DFT results

crystal & theory & remark & vibrational entropy at 300 K [k_B per atom] & zero-point energy [meV/atom] \\
\hline
a-Si$_{86}$N$_{14}$ (2.564 g/cm3) & r²SCAN+rVV10 & a learned potential made the glass & 2.19 & 70.1 \\
a-Sb$_{53}$Te$_{22}$Se$_{7}$S$_{18}$ (at.%) & r²SCAN+rVV10 & a learned potential made the glass & 5.47 & 21.9 \\
a-Si$_{8}$Sb$_{59}$Te$_{28}$Se$_{5}$ (at.%) & r²SCAN+rVV10 & a learned potential made the glass & 5.60 & 21.3 \\
a-Si$_{0.52}$Al$_{0.34}$La$_{0.14}$O$_{1.51}$N$_{0.17}$ & r²SCAN+rVV10 & a learned potential made the glass & 1.82 & 94.2 \\
a-Ta$_{2}$O$_{5}$–PbO (81.8 mol% Ta$_{2}$O$_{5}$, 18.2 mol% PbO) & r²SCAN+rVV10 & a learned potential made the glass & 2.59 & 69.6 \\
amorphous As19S44Se37 & r²SCAN+rVV10 & a learned potential made the glass & 4.59 & 33.4 \\
amorphous Sn42Mg30Zr20Zn8 oxide & r²SCAN+rVV10 & a learned potential made the glass & 2.27 & 68.5 \\
a-SnO$_{2}$–SiO$_{2}$–GeO$_{2}$ (50 mol% SnO$_{2}$, 30 mol% SiO$_{2}$, 20 mol% GeO$_{2}$) & r²SCAN+rVV10 & a learned potential made the glass & 2.16 & 81.2 \\
a-Ge$_{22}$Se$_{13}$S$_{65}$ (at.%) & r²SCAN+rVV10 & a learned potential made the glass & 3.96 & 40.8 \\
a-TiO$_{2}$–TeO$_{2}$ (42 mol% TiO$_{2}$, 58 mol% TeO$_{2}$) & r²SCAN+rVV10 & a learned potential made the glass & 2.55 & 67.1 \\
amorphous Al50Si50 oxynitride with 38% N & r²SCAN+rVV10 & a learned potential made the glass & 1.47 & 101 \\
a-ZnO–GeO$_{2}$–SiO$_{2}$ (50 mol% ZnO, 26 mol% GeO$_{2}$, 24 mol% SiO$_{2}$) & r²SCAN+rVV10 & a learned potential made the glass & 2.32 & 77.5 \\
a-Sb$_{22}$Te$_{59}$Se$_{19}$ (at.%) & r²SCAN+rVV10 & a learned potential made the glass & 6.00 & 17.6 \\
a-TiO$_{2}$–Ta$_{2}$O$_{5}$ (94.2 mol% TiO$_{2}$, 5.8 mol% Ta$_{2}$O$_{5}$) & r²SCAN+rVV10 & a learned potential made the glass & 2.08 & 74.5 \\
a-Ge$_{32}$As$_{28}$Se$_{40}$ (at.%) & r²SCAN+rVV10 & a learned potential made the glass & 4.64 & 28.4 \\
amorphous Zn51Si30W19 oxide & r²SCAN+rVV10 & a learned potential made the glass & 2.43 & 78.3 \\
amorphous Fe58B35W7 & DFT-r2SCAN & a learned potential made the glass & 2.71 & 57.1 \\
a-Ge$_{5}$Te$_{89}$Se$_{6}$ (at.%) & r²SCAN+rVV10 & a learned potential made the glass & 6.16 & 17.0 \\
a-SiO$_{2}$–SrO (74 mol% SiO$_{2}$, 26 mol% SrO) & r²SCAN+rVV10 & a learned potential made the glass & 2.04 & 93.1 \\
amorphous Si63Al15Sr12Li10 oxide & r²SCAN+rVV10 & a learned potential made the glass & 1.89 & 95.5 \\
amorphous Hf77Si15Zr8 oxynitride with 22% N & r²SCAN+rVV10 & a learned potential made the glass & 2.35 & 73.3 \\
amorphous Fe65Co17Nb13Zr5 & DFT-r2SCAN & a learned potential made the glass; some cells are partly ordered & 3.75 & 34.4 \\
a-In$_{16}$Ge$_{46}$Se$_{38}$ (at.%) & r²SCAN+rVV10 & a learned potential made the glass & 4.82 & 26.1 \\
a-Al$_{0.49}$B$_{0.39}$Si$_{0.12}$O$_{0.86}$N$_{0.46}$ & r²SCAN+rVV10 & a learned potential made the glass & 1.38 & 111 \\